DFT results

Ca₃SnSe₄ (space group P4/mmm, no. 123) by perturbation theory (r²SCAN) => electronic permittivity, as AMSET was given it 10.9
HgCd₄Te₅ (space group R3m, no. 160), temperature: 600, bands: hse06, carriers: holes, doping: 19 by perturbation theory (r²SCAN) => electronic permittivity, as AMSET was given it 8.7